Simulation summary

## lithium metavanadate [C2/c]
r2SCAN+rVV10 results
D_calc: 3.53 g/cm³
atomisation energy per atom: 5.53 eV atom⁻¹
measured: density 3.005 g/cm³ (single crystal, Archimedes)

## ZnCoTe2O6 [P21]
r2SCAN+U results
D_calc: 5.41 g/cm³